Calculated properties

According to DFT (r2SCAN), trigonal Li₂MoF₆ (lithium hexafluoromolybdate(IV)) (P312, trigonal) (under biaxial strain of -1.5% in the (0001) plane) has an a of 4.984 Å, a lattice constant c of 4.532 Å, a crystallographic density Dx of 3.811 g/cm3, an average nearest-neighbor distance ⟨dNN⟩ of 1.978 Å, a smallest first-neighbour distance of fluorine of 1.965 Å and a largest F–ligand distance in the first coordination shell of 2.054 Å. Experiment gives KSH (R-3m) a formation enthalpy of -63.2 kcal/mol (298 K). According to DFT (r2SCAN), monoclinic KSH (potassium hydrogen sulfide) (P2₁/m, monoclinic) has an E_f of -0.91 eV per atom. At the hybrid DFT (HSE06) level, antimony replacing tantalum (next to 3 Se and 3 Te) in trigonal WTaSe₃Te (P3m1, trigonal) (1/8 substitution) (remark: doubtful: the cells may differ in a second way, such as a distortion that only some of them made, so their differences needn't come from the stated change) shows a near-Fermi-level density of states (DOS, window half-width ≈ 0.4 eV) of 0.238 states/eV per atom. According to r²SCAN+rVV10 shifted to the HSE06 gap, triclinic In₃AgSe₅ (P1, triclinic) has a refractive index in the long-wavelength limit of 2.70, a high-frequency dielectric constant of 7.30, a real refractive index (589 nm) of 2.98, a birefringence Δn at long wavelengths of 0.041, a birefringence at a wavelength of 589 nm of 0.073 and a direct optical absorption onset E_onset at 1 μm⁻¹ of 1.45 eV. At the DFT (r2SCAN) level, tetragonal Cu₂TbGe₂ (I4/mmm, tetragonal) shows an elastic constant C11 of 195 GPa, an elastic constant C12 of 58.2 GPa, an elastic constant C13 of 79.8 GPa, an elastic constant C33 of 186 GPa, an elastic constant C44 of 69.3 GPa and an elastic constant C66 of 53.1 GPa. According to DFT (r2SCAN), orthorhombic Al₄Ag₂AsPS₄ (Pmc2₁, orthorhombic) has a bulk modulus B of 72 GPa. According to B3LYP, tetragonal CdLi₂SiTe₄ (I4̄2m, tetragonal) (uniaxial [001] strain of -2.25%) has a calculated band gap of 2.40 eV. At the DFT (r2SCAN) level, orthorhombic Co₆CaGe₆ (Immm, orthorhombic) shows an average QTAIM atomic volume of Ca of 11.4 Å^3, an average QTAIM atomic volume of Co of 11.8 Å^3 and an average QTAIM atomic volume of Ge of 15.5 Å^3. According to r²SCAN+rVV10, La4SbTe2S (P2/m) has a wavelength of the reflectance dip of 700 nm and a R_min at the reflectivity dip of 14 %. According to r²SCAN+U, monoclinic NiSrF₄ (P2₁/c, monoclinic) has a Néel temperature of 30 K, a mean-field ordering temperature of 84 K, a Weiss temperature of -85 K, a spin-wave bandwidth of 22 meV and a maximum spin-wave velocity of 11 km s⁻¹. At the DFT (r2SCAN) level, triclinic WSrN₃ (P1, triclinic) shows a bulk-to-shear modulus ratio of 1.89, a longitudinal wave velocity of 5.18 km s⁻¹, a vt of 2.88 km s⁻¹, a mean sound velocity vm of 3.21 km s⁻¹, a Debye temperature (ΘD) of 393 K and a minimum lattice contribution to the thermal conductivity of 1.0 W/m-K. According to r²SCAN+U, tetragonal Ru₄FeSr₁₀O₂₀ (I4/m, tetragonal) has a total magnetic moment per atom of 0.40 μB per atom. According to DFT (r2SCAN), monoclinic Pt₄PdMg (P2₁/m, monoclinic) has a bare intraband plasma frequency ħω_p of 4.38 eV, a minimum unscreened ħω_p over polarizations of 3.53 eV, a LSPR quality factor −ε′/ε″ (λ = 633 nm) of 0.80, an αs (opaque sample) of 27 %, a fraction of daylight transmitted by a 10-nm-thick film of 24 % and a hyperbolic spectral bandwidth Δ(ħω) of 0.00 eV. According to PET-OMat-S (machine-learned potential), tetragonal Al₄Co₂AgRu (I4/mmm, tetragonal) has a bulk modulus B of 159 GPa. At the DFT (r2SCAN) level, rhombohedral ScAgS₂ (R3m, rhombohedral) shows a bulk modulus B of 73 GPa. Measurements on Ba3GeO5 (tetragonal) find a refractive index of 1.9 (at 589 nm, least principal value). At the BLYP level, Ba3GeO5 (P-43m) shows a wavenumber of the lowest-lying optical phonon at the Brillouin zone centre (negative if imaginary) of 68.14 1/cm, a mean clamped-ion dielectric constant of 3.543, an orientationally averaged refractive index in the long-wavelength limit of 1.882 and a Δn (ne − no) of 0.000. According to r²SCAN+D3(BJ)-ATM, monoclinic Sn₂SSe₃ (C2/m, monoclinic) (C2/m chemical order, 46% hetero-pairs) has a directionally averaged hole effective mass (harmonic mean) of 0.665 mₑ and an energy relative to the Cm ordering with 50% unlike pairs of 0.165 meV/atom. At the r²SCAN+rVV10 level, cubic Cs₂SeI₆ (Fm3̄m, cubic) shows a density-of-states mass of conduction electrons of 0.61 mₑ, an effective density of states in the conduction band at 300 K of 1.2e+19 cm^-3, a splitting between the lowest and second-lowest conduction bands of 1.33 eV, a hole effective mass mp* of 1.1 mₑ, a hole density-of-states effective mass of 4.2 mₑ and an effective density of states in the valence band at 300 K of 2.2e+20 cm^-3. According to r²SCAN+rVV10, monoclinic C₆H₈Cl₂N₂Ni (P2/c, monoclinic) (pressurized to 6 GPa) (remark: without LO-TO splitting) has a top zone-centre optical mode of 3281 1/cm. At the DFT (r2SCAN) level, a (100) slab of orthorhombic BaZnO₂ (barium zincate) (Cmcm, orthorhombic) (outermost layer BaZnO₂, subsurface BaZnO₂) shows an occupied surface-state energy relative to the VBM of 0.13 eV, an unoccupied surface-state position below the conduction band edge of 0.31 eV and a mean in-plane tensile surface stress of -0.2 N/m. According to r²SCAN+rVV10, Sc2GaHfSe6 (C2/m) has a total magnetic moment per atom of 0.00 μB per atom. According to DFT (r2SCAN), cubic In₂Mg₆N (Fm3̄m, cubic) has a Fermi velocity vF (rms) of 0.75 ×10⁶ m/s, an electron–phonon coupling-weighted log-average phonon energy ħω_log of 16 meV, a coupling-weighted RMS phonon energy of 24 meV, an Eliashberg function moment 2∫ω α²F(ω) dω of 230 meV², a phonon energy at which the cumulative electron-phonon coupling λ(ω) reaches half its total of 18 meV and a maximum phonon energy of 56 meV. According to DFT-LDA, cubic ZnIn₃ (Pm3̄m, cubic) has a mean atomic volume of 21.9 Å³ per atom. At the DFT (r2SCAN) level, tetragonal ZnBa₂S₂F₂ (P4̄m2, tetragonal) shows a Ba 5p electron count per atom (filled states) of 5.9, a centroid of the occupied Ba 5p PDOS (E_VBM = 0) of -11.59 eV, a Zn 3d electron count per atom (filled states) of 10, a centroid of the occupied Zn 3d PDOS (E_VBM = 0) of -6.04 eV, a S 3p electron count per atom (filled states) of 5.3 and a centroid of the occupied S 3p PDOS (E_VBM = 0) of -1.38 eV.